Simulation summary

r2SCAN gives Ca(BH$_{4}$)$_{2}$ (P4$_{2}$/m) (remark: without LO-TO splitting) a top zone-centre optical mode of 2489 1/cm.
r2SCAN predicts that Ac2BiIrO8 (P-1) (remark: without LO-TO splitting) has a top zone-centre optical mode of 676 1/cm.